According to DFT (r2SCAN), Y₂Ni₄CuSb₃ (P-4m2, #115) has an imaginary part of the interband dielectric function at 3 eV of 10 and an imaginary part of the interband dielectric function at 5 eV of 7.5.

According to DFT (r2SCAN), CaRu₂AsP (I4mm, #107) has an ε′(633 nm) of 7.1 and an imaginary part of the dielectric function at 633 nm of 17.

According to r2SCAN+rVV10, Y₃Ag₃SnSe₈ (R-3m, #166) has a ρλ product along the least favorable axis of 737 ×10⁻¹⁶ Ω m².

At the PBE0 level, the carbon–tantalum complex (C_O–Ta_Hf) in monoclinic HfO₂ shows a metastable trap level Et − Ev (2+/+) of 3.09 eV, a metastable trap level Et − Ev (+/0) of 3.01 eV and a metastable trap level Et − Ev (0/-) of 3.01 eV.